Simulation summary

With r²SCAN, we obtain for copper beryllium gallium telluride (CuBe$_{2}$GaTe$_{4}$) (space group I$\bar{4}$2m) (remark: signs depend on the cell's orientation) a nonlinear optical coefficient d$_{14}$ of 37.6 pm/V.
Calculations on Ga$_{9}$Tl$_{3}$O$_{2}$S$_{13}$ (space group P$\bar{6}$) with r²SCAN (remark: signs depend on the cell's orientation) yield a nonlinear optical coefficient d$_{22}$ of -7.03 pm/V and a nonlinear optical coefficient d$_{11}$ of 2.34 pm/V.